{"formula": "PbSn(PO4)2", "sg": "P21/c", "xc": "r²SCAN shifted to the HSE06 gap", "direct absorption onset at α = 1 μm⁻¹ [eV]": 5.96, "theoretical energy difference ΔE (absorption onset minus band gap) [eV]": 0.26, "direct absorption onset at α = 10 μm⁻¹ [eV]": 6.27, "589 nm absorption coefficient due to k-conserving transitions [per μm]": 0.00, "ideal solar cell efficiency for a 0.5 μm thick absorber with direct absorption only [%]": 0.0}
{"formula": "LaBiAl2O6", "sg": "Imm2", "xc": "r²SCAN shifted to the HSE06 gap", "direct absorption onset at α = 1 μm⁻¹ [eV]": 5.07, "theoretical energy difference ΔE (absorption onset minus band gap) [eV]": 0.37, "direct absorption onset at α = 10 μm⁻¹ [eV]": 5.34, "589 nm absorption coefficient due to k-conserving transitions [per μm]": 0.00, "ideal solar cell efficiency for a 0.5 μm thick absorber with direct absorption only [%]": 0.0}
{"formula": "Sr2CoInO5", "sg": "Cmc21", "xc": "r²SCAN+U shifted to the HSE06 gap", "direct absorption onset at α = 1 μm⁻¹ [eV]": 3.37, "theoretical energy difference ΔE (absorption onset minus band gap) [eV]": 0.09, "direct absorption onset at α = 10 μm⁻¹ [eV]": 3.62, "589 nm absorption coefficient due to k-conserving transitions [per μm]": 0.00, "ideal solar cell efficiency for a 0.5 μm thick absorber with direct absorption only [%]": 1.8}
{"formula": "LiBe2AlS4", "sg": "I-42m", "xc": "r²SCAN shifted to the HSE06 gap", "direct absorption onset at α = 1 μm⁻¹ [eV]": 4.92, "theoretical energy difference ΔE (absorption onset minus band gap) [eV]": 0.70, "direct absorption onset at α = 10 μm⁻¹ [eV]": 5.98, "589 nm absorption coefficient due to k-conserving transitions [per μm]": 0.00, "ideal solar cell efficiency for a 0.5 μm thick absorber with direct absorption only [%]": 0.0}
{"formula": "Mg2TeO5", "sg": "C2/c", "xc": "r²SCAN shifted to the HSE06 gap", "direct absorption onset at α = 1 μm⁻¹ [eV]": 4.78, "theoretical energy difference ΔE (absorption onset minus band gap) [eV]": 0.37, "direct absorption onset at α = 10 μm⁻¹ [eV]": 5.44, "589 nm absorption coefficient due to k-conserving transitions [per μm]": 0.00, "ideal solar cell efficiency for a 0.5 μm thick absorber with direct absorption only [%]": 0.0}
{"formula": "CaAg2NiF6", "sg": "Pmmn", "xc": "r²SCAN+U shifted to the HSE06 gap", "direct absorption onset at α = 1 μm⁻¹ [eV]": 4.34, "theoretical energy difference ΔE (absorption onset minus band gap) [eV]": 0.77, "direct absorption onset at α = 10 μm⁻¹ [eV]": 6.01, "589 nm absorption coefficient due to k-conserving transitions [per μm]": 0.00, "ideal solar cell efficiency for a 0.5 μm thick absorber with direct absorption only [%]": 0.0}
{"formula": "(NH4)2Mo4O13", "sg": "P-1", "xc": "r²SCAN+rVV10 shifted to the HSE06 gap", "direct absorption onset at α = 1 μm⁻¹ [eV]": 4.65, "theoretical energy difference ΔE (absorption onset minus band gap) [eV]": 0.05, "direct absorption onset at α = 10 μm⁻¹ [eV]": 4.92, "589 nm absorption coefficient due to k-conserving transitions [per μm]": 0.00, "ideal solar cell efficiency for a 0.5 μm thick absorber with direct absorption only [%]": 0.0}
{"formula": "CsKTeF6", "sg": "P3", "xc": "r²SCAN shifted to the HSE06 gap", "direct absorption onset at α = 1 μm⁻¹ [eV]": 6.32, "theoretical energy difference ΔE (absorption onset minus band gap) [eV]": 0.12, "direct absorption onset at α = 10 μm⁻¹ [eV]": 6.36, "589 nm absorption coefficient due to k-conserving transitions [per μm]": 0.00, "ideal solar cell efficiency for a 0.5 μm thick absorber with direct absorption only [%]": 0.0}
{"formula": "SrTh(CN2)3", "sg": "R3", "xc": "r²SCAN shifted to the HSE06 gap", "direct absorption onset at α = 1 μm⁻¹ [eV]": 5.01, "theoretical energy difference ΔE (absorption onset minus band gap) [eV]": 0.26, "direct absorption onset at α = 10 μm⁻¹ [eV]": 5.25, "589 nm absorption coefficient due to k-conserving transitions [per μm]": 0.00, "ideal solar cell efficiency for a 0.5 μm thick absorber with direct absorption only [%]": 0.0}
{"formula": "RbNbWO6", "sg": "Imma", "xc": "r²SCAN shifted to the HSE06 gap", "direct absorption onset at α = 1 μm⁻¹ [eV]": 4.40, "theoretical energy difference ΔE (absorption onset minus band gap) [eV]": 0.31, "direct absorption onset at α = 10 μm⁻¹ [eV]": 4.65, "589 nm absorption coefficient due to k-conserving transitions [per μm]": 0.00, "ideal solar cell efficiency for a 0.5 μm thick absorber with direct absorption only [%]": 0.0}
{"formula": "C9H10F6O5", "sg": "P21", "xc": "r²SCAN+rVV10 shifted to the HSE06 gap", "direct absorption onset at α = 1 μm⁻¹ [eV]": 6.68, "theoretical energy difference ΔE (absorption onset minus band gap) [eV]": 0.08, "direct absorption onset at α = 10 μm⁻¹ [eV]": 8.29, "589 nm absorption coefficient due to k-conserving transitions [per μm]": 0.00, "ideal solar cell efficiency for a 0.5 μm thick absorber with direct absorption only [%]": 0.0}
{"formula": "GdAtBr2", "sg": "C2/m", "xc": "r²SCAN+rVV10 shifted to the HSE06 gap", "direct absorption onset at α = 1 μm⁻¹ [eV]": 4.14, "theoretical energy difference ΔE (absorption onset minus band gap) [eV]": 0.38, "direct absorption onset at α = 10 μm⁻¹ [eV]": 4.25, "589 nm absorption coefficient due to k-conserving transitions [per μm]": 0.00, "ideal solar cell efficiency for a 0.5 μm thick absorber with direct absorption only [%]": 0.0}
{"formula": "RbTlB2Br8", "sg": "R-3", "xc": "r²SCAN shifted to the HSE06 gap with spin–orbit coupling", "direct absorption onset at α = 1 μm⁻¹ [eV]": 4.96, "theoretical energy difference ΔE (absorption onset minus band gap) [eV]": 0.08, "direct absorption onset at α = 10 μm⁻¹ [eV]": 5.14, "589 nm absorption coefficient due to k-conserving transitions [per μm]": 0.00, "ideal solar cell efficiency for a 0.5 μm thick absorber with direct absorption only [%]": 0.0}
{"formula": "Cu2MnCl4", "sg": "Cmmm", "xc": "r²SCAN+U shifted to the HSE06 gap", "direct absorption onset at α = 1 μm⁻¹ [eV]": 3.45, "theoretical energy difference ΔE (absorption onset minus band gap) [eV]": 0.16, "direct absorption onset at α = 10 μm⁻¹ [eV]": 4.23, "589 nm absorption coefficient due to k-conserving transitions [per μm]": 0.00, "ideal solar cell efficiency for a 0.5 μm thick absorber with direct absorption only [%]": 1.4}
{"formula": "C7H15NO3", "sg": "P21", "xc": "r²SCAN+rVV10 shifted to the HSE06 gap", "direct absorption onset at α = 1 μm⁻¹ [eV]": 6.95, "theoretical energy difference ΔE (absorption onset minus band gap) [eV]": 0.09, "direct absorption onset at α = 10 μm⁻¹ [eV]": 7.65, "589 nm absorption coefficient due to k-conserving transitions [per μm]": 0.00, "ideal solar cell efficiency for a 0.5 μm thick absorber with direct absorption only [%]": 0.0}
{"formula": "C14H20FNOS", "sg": "P21", "xc": "r²SCAN+rVV10 shifted to the HSE06 gap", "direct absorption onset at α = 1 μm⁻¹ [eV]": 5.24, "theoretical energy difference ΔE (absorption onset minus band gap) [eV]": 0.43, "direct absorption onset at α = 10 μm⁻¹ [eV]": 5.53, "589 nm absorption coefficient due to k-conserving transitions [per μm]": 0.00, "ideal solar cell efficiency for a 0.5 μm thick absorber with direct absorption only [%]": 0.0}